Computed values

- Ta2MoFe (space group Fm-3m): PBEsol volume of the unit cell 241.3 Å³, number of atoms in the cell 16
- Cu4Si2SeS5 (space group Cm): r2SCAN cell volume V 431.5 Å³, number of atoms in the cell 24, volume per atom 17.98 Å³